Computed values

r2SCAN run on Pd₈Au₂Al (C2/m) finished: volume-normalised absorption cross-section of a small spherical particle in water over 400–700 nm = 18 μm²/μm³, volume-normalised absorption cross-section of a small spherical particle in water over 700–1350 nm = 3.8 μm²/μm³
r2SCAN run on Sr3RhTi2O9 (P4/mmm) finished: volume-normalised absorption cross-section of a small spherical particle in water over 400–700 nm = 5.0 μm²/μm³, volume-normalised absorption cross-section of a small spherical particle in water over 700–1350 nm = 3.1 μm²/μm³
r2SCAN run on Sc₂Pt₄AlSi₃ (P-4m2) finished: volume-normalised absorption cross-section of a small spherical particle in water over 400–700 nm = 16 μm²/μm³, volume-normalised absorption cross-section of a small spherical particle in water over 700–1350 nm = 7.4 μm²/μm³
r2SCAN run on Ca₃Co₂Ge₇ (Cmmm) finished: volume-normalised absorption cross-section of a small spherical particle in water over 400–700 nm = 15 μm²/μm³, volume-normalised absorption cross-section of a small spherical particle in water over 700–1350 nm = 6.3 μm²/μm³